First-principles data

Task: estimate the PET-OMat-S (machine-learned potential) result for Cu2CsI3 in Cmcm, no. 63.
Answer: cell volume V (24 atoms) 881.4 Å³

Q: What does LDA give for MgTl2ZnF6 in Fm-3m?
A: The cell volume V (40 atoms) is 530.4 Å³.

Q: What does r2SCAN+rVV10 give for La4P2TeSe in P2/m, no. 10?
A: The cell volume V is 233.8 Å³, the number of formula units Z is 1 and the volume per atom is 29.22 Å³.

Q: What does PBEsol give for tetragonal SiS2 in I-42d?
A: The cell volume V is 258.8 Å³ and the number of atoms in the cell is 12.

Task: estimate the PBEsol result for NaCuH2O2 in C2.
Answer: cell volume V 108.6 Å³, number of formula units Z 2 and volume per atom 9.052 Å³

Task: estimate the r2SCAN+rVV10 result for In31PtSb32 in P-43m, no. 215.
Answer: cell volume V (64 atoms) 2200 Å³

Task: estimate the r2SCAN result for Mo3ZnSe4 in P1, no. 1.
Answer: cell volume V (Z = 2) 322.7 Å³

Q: What does LDA give for InBiTe2 in C2/m?
A: The cell volume V (16 atoms) is 576.3 Å³.